Simulation summary

## potassium hypomanganate in I4̄2m
r2SCAN+U shifted to the HSE06 gap results
n∞: 1.72
optical dielectric constant: 2.95
real part of the complex refractive index at 589 nm: 1.76
zero-frequency electronic birefringence Δn(0): 0.008
birefringence at a wavelength of 589 nm: 0.010
Abbe number: 23

## C₁₂H₈CoN₂O₆ in C2/c
r2SCAN+rVV10 shifted to the HSE06 gap results
n∞: 1.94
optical dielectric constant: 3.75
real part of the complex refractive index at 589 nm: 2.11
zero-frequency electronic birefringence Δn(0): 0.353
birefringence at a wavelength of 589 nm: 0.523
photon energy hν at the 1 per micron onset of direct absorption: 2.59 eV

## calcium gluconate in C2
r2SCAN+rVV10 shifted to the HSE06 gap results
n∞: 1.59
optical dielectric constant: 2.53
real part of the complex refractive index at 589 nm: 1.60
zero-frequency electronic birefringence Δn(0): 0.090
birefringence at a wavelength of 589 nm: 0.095
Abbe number: 72

## cesium manganese tin bromide (Cs₃Mn₂SnBr₉) in P3̄m1
r2SCAN+U+rVV10 shifted to the HSE06 gap results
n∞: 1.99
optical dielectric constant: 3.95
real part of the complex refractive index at 589 nm: 2.08
zero-frequency electronic birefringence Δn(0): 0.002
birefringence at a wavelength of 589 nm: 0.003
Abbe number: 13

## AgLiAt₂ in P3m1
r2SCAN+rVV10 shifted to the HSE06 gap results
n∞: 2.12
optical dielectric constant: 4.51
real part of the complex refractive index at 589 nm: 2.28
zero-frequency electronic birefringence Δn(0): 0.005
birefringence at a wavelength of 589 nm: 0.048
photon energy hν at the 1 per micron onset of direct absorption: 2.32 eV

## potassium gallium antimonide (KGaSb₄) in Pnma
r2SCAN+rVV10 shifted to the HSE06 gap results
n∞: 3.53
optical dielectric constant: 12.5
real part of the complex refractive index at 589 nm: 4.46
zero-frequency electronic birefringence Δn(0): 0.356
birefringence at a wavelength of 589 nm: 0.813
photon energy hν at the 1 per micron onset of direct absorption: 0.90 eV

## rubidium scandium chromium selenide (Rb₃ScCr₂Se₆) in C2/m
r2SCAN+rVV10 shifted to the HSE06 gap results
n∞: 2.59
optical dielectric constant: 6.69
real part of the complex refractive index at 589 nm: 3.12
zero-frequency electronic birefringence Δn(0): 0.246
birefringence at a wavelength of 589 nm: 0.638
photon energy hν at the 1 per micron onset of direct absorption: 2.18 eV

## WFeLi₄Te₂O₁₂ in P1
r2SCAN+U shifted to the HSE06 gap results
n∞: 2.26
optical dielectric constant: 5.11
real part of the complex refractive index at 589 nm: 2.27
zero-frequency electronic birefringence Δn(0): 0.134
birefringence at a wavelength of 589 nm: 0.168
photon energy hν at the 1 per micron onset of direct absorption: 1.09 eV

## LuO₂H₂Br in P2₁/m
r2SCAN+rVV10 shifted to the HSE06 gap results
n∞: 1.91
optical dielectric constant: 3.65
real part of the complex refractive index at 589 nm: 1.94
zero-frequency electronic birefringence Δn(0): 0.100
birefringence at a wavelength of 589 nm: 0.105
Abbe number: 44

## C₂₄H₄₆Cl₂P₂Pt in P1̄
r2SCAN+rVV10 shifted to the HSE06 gap results
n∞: 1.71
optical dielectric constant: 2.92
real part of the complex refractive index at 589 nm: 1.73
zero-frequency electronic birefringence Δn(0): 0.065
birefringence at a wavelength of 589 nm: 0.074
Abbe number: 45

## C₄H₈N₁₂O₆ in P2₁/c
r2SCAN+rVV10 shifted to the HSE06 gap results
n∞: 1.78
optical dielectric constant: 3.16
real part of the complex refractive index at 589 nm: 1.85
zero-frequency electronic birefringence Δn(0): 0.504
birefringence at a wavelength of 589 nm: 0.601
Abbe number: 12

## FeV₂O₁₀P₂ in P2₁/c
r2SCAN+U shifted to the HSE06 gap results
n∞: 1.98
optical dielectric constant: 3.92
real part of the complex refractive index at 589 nm: 2.07
zero-frequency electronic birefringence Δn(0): 0.266
birefringence at a wavelength of 589 nm: 0.334
photon energy hν at the 1 per micron onset of direct absorption: 2.52 eV

## Ba2GeO2Te2 in P21/m
r2SCAN+rVV10 shifted to the HSE06 gap results
n∞: 2.47
optical dielectric constant: 6.08
real part of the complex refractive index at 589 nm: 2.76
zero-frequency electronic birefringence Δn(0): 0.517
birefringence at a wavelength of 589 nm: 0.945
photon energy hν at the 1 per micron onset of direct absorption: 2.44 eV

## TlPdF6 in P-1
r2SCAN shifted to the HSE06 gap results
n∞: 1.84
optical dielectric constant: 3.38
real part of the complex refractive index at 589 nm: 1.94
zero-frequency electronic birefringence Δn(0): 0.128
birefringence at a wavelength of 589 nm: 0.193
photon energy hν at the 1 per micron onset of direct absorption: 2.71 eV

## RbFeSeS in C2/m
r2SCAN+rVV10 shifted to the HSE06 gap results
n∞: 2.38
optical dielectric constant: 5.65
real part of the complex refractive index at 589 nm: 2.81
zero-frequency electronic birefringence Δn(0): 0.354
birefringence at a wavelength of 589 nm: 0.618
photon energy hν at the 1 per micron onset of direct absorption: 2.28 eV

## barium technetium oxide (Ba₂TcO₄) in I4/mmm
r2SCAN shifted to the HSE06 gap results
n∞: 2.26
optical dielectric constant: 5.12
real part of the complex refractive index at 589 nm: 2.40
zero-frequency electronic birefringence Δn(0): 0.128
birefringence at a wavelength of 589 nm: 0.229
Abbe number: 9.9

## Cs₃AsSe₄ in Pnma
r2SCAN+rVV10 shifted to the HSE06 gap results
n∞: 2.10
optical dielectric constant: 4.41
real part of the complex refractive index at 589 nm: 2.25
zero-frequency electronic birefringence Δn(0): 0.021
birefringence at a wavelength of 589 nm: 0.050
photon energy hν at the 1 per micron onset of direct absorption: 2.65 eV

## GaCmTeO₆ in P3̄1c
r2SCAN shifted to the HSE06 gap results
n∞: 1.90
optical dielectric constant: 3.62
real part of the complex refractive index at 589 nm: 1.93
zero-frequency electronic birefringence Δn(0): 0.015
birefringence at a wavelength of 589 nm: 0.015
Abbe number: 46

## thallium yttrium plutonium telluride (Tl₃YPu₂Te₆) in C2/m
r2SCAN+rVV10 shifted to the HSE06 gap results
n∞: 2.95
optical dielectric constant: 8.68
real part of the complex refractive index at 589 nm: 3.31
zero-frequency electronic birefringence Δn(0): 0.071
birefringence at a wavelength of 589 nm: 0.244
photon energy hν at the 1 per micron onset of direct absorption: 1.58 eV

## C₅H₁₁N₂O₅P in P1̄
r2SCAN+rVV10 shifted to the HSE06 gap results
n∞: 1.66
optical dielectric constant: 2.75
real part of the complex refractive index at 589 nm: 1.69
zero-frequency electronic birefringence Δn(0): 0.331
birefringence at a wavelength of 589 nm: 0.379
Abbe number: 27

## barium uranate in Pbcm
r2SCAN shifted to the HSE06 gap with spin–orbit coupling results
n∞: 1.97
optical dielectric constant: 3.90
real part of the complex refractive index at 589 nm: 2.02
zero-frequency electronic birefringence Δn(0): 0.052
birefringence at a wavelength of 589 nm: 0.039
Abbe number: 26

## beryllium polonide in P6₃mc
r2SCAN+rVV10 shifted to the HSE06 gap results
n∞: 2.84
optical dielectric constant: 8.07
real part of the complex refractive index at 589 nm: 3.09
zero-frequency electronic birefringence Δn(0): 0.034
birefringence at a wavelength of 589 nm: 0.048
photon energy hν at the 1 per micron onset of direct absorption: 2.63 eV

## YbBPO5 in P3221
r2SCAN shifted to the HSE06 gap results
n∞: 1.70
optical dielectric constant: 2.89
real part of the complex refractive index at 589 nm: 1.72
zero-frequency electronic birefringence Δn(0): 0.012
birefringence at a wavelength of 589 nm: 0.013
Abbe number: 52

## C₁₀H₇NO₂ in P1̄
r2SCAN+rVV10 shifted to the HSE06 gap results
n∞: 2.06
optical dielectric constant: 4.25
real part of the complex refractive index at 589 nm: 2.44
zero-frequency electronic birefringence Δn(0): 1.079
birefringence at a wavelength of 589 nm: 1.809
photon energy hν at the 1 per micron onset of direct absorption: 2.57 eV

## HfZrO4 in Cmmm
r2SCAN shifted to the HSE06 gap results
n∞: 2.04
optical dielectric constant: 4.16
real part of the complex refractive index at 589 nm: 2.08
zero-frequency electronic birefringence Δn(0): 0.109
birefringence at a wavelength of 589 nm: 0.114
Abbe number: 39

## zinc gallium aluminum selenide (Zn₃GaAlSe₆) in R3
r2SCAN shifted to the HSE06 gap results
n∞: 2.46
optical dielectric constant: 6.03
real part of the complex refractive index at 589 nm: 2.61
zero-frequency electronic birefringence Δn(0): 0.022
birefringence at a wavelength of 589 nm: 0.030
photon energy hν at the 1 per micron onset of direct absorption: 2.67 eV

## CsPbH₃F₆ in R3̄
r2SCAN shifted to the HSE06 gap with spin–orbit coupling results
n∞: 1.53
optical dielectric constant: 2.33
real part of the complex refractive index at 589 nm: 1.54
zero-frequency electronic birefringence Δn(0): 0.008
birefringence at a wavelength of 589 nm: 0.009
Abbe number: 44

## Y₃SbO₃ in C2/m
r2SCAN shifted to the HSE06 gap results
n∞: 2.80
optical dielectric constant: 7.84
real part of the complex refractive index at 589 nm: 2.96
zero-frequency electronic birefringence Δn(0): 0.547
birefringence at a wavelength of 589 nm: 0.335
photon energy hν at the 1 per micron onset of direct absorption: 1.66 eV

## Li2PbTiCl8 in P-1
r2SCAN+rVV10 shifted to the HSE06 gap results
n∞: 2.02
optical dielectric constant: 4.07
real part of the complex refractive index at 589 nm: 2.20
zero-frequency electronic birefringence Δn(0): 0.209
birefringence at a wavelength of 589 nm: 0.428
photon energy hν at the 1 per micron onset of direct absorption: 2.54 eV

## thallium beryllium chloride (Tl₂BeCl₄) in P2₁/m
r2SCAN+rVV10 shifted to the HSE06 gap results
n∞: 1.96
optical dielectric constant: 3.84
real part of the complex refractive index at 589 nm: 2.01
zero-frequency electronic birefringence Δn(0): 0.018
birefringence at a wavelength of 589 nm: 0.018
Abbe number: 26

## C₁₀H₅F₄MnO₂ in P1̄
r2SCAN+rVV10 shifted to the HSE06 gap results
n∞: 1.78
optical dielectric constant: 3.16
real part of the complex refractive index at 589 nm: 1.82
zero-frequency electronic birefringence Δn(0): 0.099
birefringence at a wavelength of 589 nm: 0.111
Abbe number: 30

## jarandolite CaB₃O₇H₃
r2SCAN shifted to the HSE06 gap results
n∞: 1.60
optical dielectric constant: 2.55
real part of the complex refractive index at 589 nm: 1.61
zero-frequency electronic birefringence Δn(0): 0.038
birefringence at a wavelength of 589 nm: 0.039
Abbe number: 88